[r2SCAN meta-GGA] KTl2In3F12 [R-3m]: electrons per atom (filled shells, K 3p) = 6.0, band centre from the valence band top (filled shells, K 3p) = -10.48 eV, electrons per atom (filled shells, Tl 6s) = 1.9, band centre from the valence band top (filled shells, Tl 6s) = -1.27 eV, electrons per atom (filled shells, Tl 6p) = 0.4, band centre from the valence band top (filled shells, Tl 6p) = -1.96 eV
[HSE06 hybrid DFT] NpSbBr6 [C2]: calculated layer band gap = 3.44 eV
[r2SCAN meta-GGA] Ba2CaPbF8 [I4/mmm]: formation energy = -3.8 eV per atom
[r2SCAN+rVV10 shifted to the HSE06 gap] Na2LiAsSe4 [I-4]: calculated onset above band gap = 0.39 eV, onset of direct absorption at 10 per μm = 2.99 eV, direct absorption at 589 nm = 0.66 per μm, efficiency of an ideal solar cell 0.5 μm thick by direct absorption = 16.0 %